{"compound": "cubic double perovskite Ba2YIrO6", "method": "r²SCAN", "D_calc [g/cm^3]": 7.42, "energy above the lowest-energy combination of other phases [meV atom⁻¹]": -57, "E_coh [eV/atom]": 5.85, "electronic DOS g(E_F) [per eV per atom]": 0.31}
{"compound": "GeSSe", "space_group": "No. 156", "system": "-1% uniaxial strain along [0001]", "lab value": "unstrained GeSSe (α): density 4 g/cm³", "method": "r2SCAN+D3(BJ)", "unit cell dimension a [Å]": 3.504, "unit-cell edge length c [Å]": 5.934, "D_calc [g/cm^3]": 4.832, "mean nearest-neighbour (NN) spacing [Å]": 2.466, "d_min(Se–first shell) [Å]": 2.517, "longest Se–neighbour distance in the first coordination sphere [Å]": 2.517}
{"compound": "Hf3Zr3IrAl2", "space_group": "No. 189", "method": "PET-MAD, Reuss's bound at 300 K, on a structure that the potential relaxed and DFT didn't", "MLIP-predicted bulk modulus (Reuss average) at 300 K [GPa]": 103.4}
{"compound": "pyrite-type zinc diselenide", "space_group": "No. 205", "method": "r²SCAN", "calculated electronic band gap [eV]": 1.1}
{"compound": "CrCl2", "space_group": "P42/mnm", "system": "gap: HSE06, wavelength: 589, thickness: 500", "method": "r2SCAN+rVV10 with independent particles and HSE06's gap, at 589 nm", "n at 589 nm (for ħω < direct E_g)": 1.97, "double refraction at 589 nm (if that is longer than the direct-gap wavelength)": 0.014}
{"compound": "OsBe4Si", "space_group": "No. 216", "method": "r²SCAN", "mean atomic volume [Å3/atom]": 9}
{"compound": "KNaTiO3", "space_group": "I4mm", "method": "r²SCAN", "D_calc [g/cm^3]": 3.11, "energy above the lowest-energy combination of other phases [meV atom⁻¹]": 88, "E_coh [eV/atom]": 5.11}
{"compound": "GaGe2", "space_group": "No. 44", "method": "r²SCAN", "D_calc [g/cm^3]": 5.16, "energy above the lowest-energy combination of other phases [meV atom⁻¹]": 104, "E_coh [eV/atom]": 3.42, "electronic DOS g(E_F) [per eV per atom]": 0.39}